GLLB-SC predicts that SnGa4S7 (Pc) (+1% biaxial strain in the (001) plane) has a theoretical VBM–CBM gap of 3.52 eV. Experimentally, unstrained SnGa4S7 (monoclinic, Pc) has a band gap of 3.1 eV.
r2SCAN gives tetragonal Sc₃MgCd₄ (P4/mmm) a theoretical VBM–CBM gap of 0.00 eV.
r2SCAN gives orthorhombic NaPdZn (Amm2) a theoretical VBM–CBM gap of 0.00 eV.
HSE06 predicts that a random alloy of Lu1.3In0.7Si2O7 (C2/m) has a theoretical VBM–CBM gap of 5.53 eV.